Computed values

- Zr36Ni11BiN12 (No. 25): r²SCAN mean linear thermal expansion coefficient at 300 K within the full quasi-harmonic approximation (r2SCAN) 7.6 ppm/°C, degree of cancellation of the positive thermal expansivity contribution by negative-γ phonon modes at T = 300 K (r2SCAN meta-GGA) 0.00 %